Computed values

Ag2Ga2STe3 (P1), P1 order with 58% unlike pairs
functional: r2SCAN
ΔE relative to the C2 configuration: 54.47 meV per atom